Computed values

rhombohedral Dy1 F1 O1 [R-3m] by DFT-r2SCAN -> ab-plane effective electron mass 0.89 m_e
SnGe4O9 [C2] by DFT-r2SCAN -> electron effective mass along c 0.75 m_e, effective electron mass along a* 2.4 m_e, electron mass parallel to the b-axis 3.2 m_e
monoclinic C₂₀H₁₈FeO [P2₁] by r2SCAN+rVV10 -> me*[100] 2.9 m_e, electron mass parallel to the b-axis 9.5 m_e
monoclinic Ga2 Mn3 O8 [C2/m] by r2SCAN+U -> electron effective mass along a direction 3° from [10−1] 2.9 m_e, electron mass parallel to the b-axis 3.6 m_e, electron effective mass along a direction 29° from [101] 8.7 m_e
monoclinic La2 O6 Sc1 Ti1 [P2₁/c] by r2SCAN+U -> me* at 4° from c 1.1 m_e, electron mass parallel to the b-axis 1.4 m_e, conduction-band effective mass 4° off the bc-plane normal 1.8 m_e
monoclinic Br1 Cs1 F1 H1 [Pm] by r2SCAN+rVV10 -> electron effective mass along a direction 21° from [10−1] 0.36 m_e, electron mass parallel to the b-axis 0.41 m_e, electron effective mass along a direction 4° from [101] 0.42 m_e